Formula	Space group	System	Theory	Result
LaTaS4	#141	p-type carriers	r2SCAN with spin–orbit coupling	Seebeck coefficient (1e+18 cm⁻³ doping, 600 K) 700 μV/K; Seebeck coefficient (1e+19 cm⁻³ doping, 600 K) 501 μV/K; Seebeck coefficient (1e+20 cm⁻³ doping, 600 K) 305 μV/K; Seebeck coefficient (1e+21 cm⁻³ doping, 600 K) 121 μV/K
CdAlSbTe	R3m	-	r2SCAN+rVV10	average phonon frequency of the Cd atoms 98 cm^-1; average phonon frequency of the Al atoms 269 cm^-1; average phonon frequency of the Sb atoms 119 cm^-1; average phonon frequency of the Te atoms 111 cm^-1